Calculated properties

DFT-r2SCAN gives SrTaO₃ [P4/mbm, no. 127] a theoretical band gap with spin-orbit coupling of 0.00 eV. DFT-r2SCAN predicts that Ta₂ZnAl₃ [P6₃/mmc, no. 194] has a theoretical band gap with spin-orbit coupling of 0.00 eV. DFT-r2SCAN gives Mg₆ZrBi [Amm2, no. 38] a theoretical band gap with spin-orbit coupling of 0.00 eV. DFT-r2SCAN predicts that Sr2Ir3InGa4 [P-4m2] has a theoretical band gap with spin-orbit coupling of 0.00 eV. DFT-HSE06 gives a statistically disordered mixed crystal of B₀.₉₂₃Al₀.₀₇₇As [F4̄3m, no. 216] a theoretical band gap with spin-orbit coupling of 1.70 eV. DFT-HSE06 gives Ba₅In₂O₂ [C2/m, no. 12] a theoretical band gap with spin-orbit coupling of 0.00 eV. DFT-HSE06 gives a random alloy of WS1.273Te0.727 [R3m] a theoretical band gap with spin-orbit coupling of 1.46 eV, a theoretical least direct gap of 1.93 eV and a theoretical gap bowing of -0.19 eV. DFT-HSE06 gives a random alloy of Mg0.9Zn0.1WO4 [P2/c] a theoretical band gap with spin-orbit coupling of 4.80 eV, a theoretical least direct gap of 4.89 eV and a theoretical gap bowing of 0.20 eV. DFT-HSE06 predicts that a statistically disordered mixed crystal of Ga₁.₂₅Sc₀.₇₅O₃ [C2/m, no. 12] has a theoretical band gap with spin-orbit coupling of 4.83 eV and a theoretical least direct gap of 5.04 eV. r2SCAN+U gives SrW₄O₁₂ [Im3̄m, no. 229] a theoretical band gap with spin-orbit coupling of 0.00 eV. DFT-r2SCAN predicts that Ta₄NbMo [C2/m, no. 12] has a theoretical band gap with spin-orbit coupling of 0.00 eV. DFT-HSE06 predicts that PtSeCl [P42/mmc] has a theoretical band gap with spin-orbit coupling of 0.00 eV.